When spinel MgGa2O4 (carriers: electrons) is calculated with PBEsol, with the gap widened to HSE06's, the high-frequency dielectric constant with the band gap corrected to the HSE06 value is 3.4 and the static relative permittivity ε_r with the bandgap opened to match HSE06 is 9.8.
When Be2Si2As3P (#5) is calculated with PBEsol, with the gap widened to HSE06's, the high-frequency dielectric constant with the band gap corrected to the HSE06 value is 9.3 and the static relative permittivity ε_r with the bandgap opened to match HSE06 is 10.3.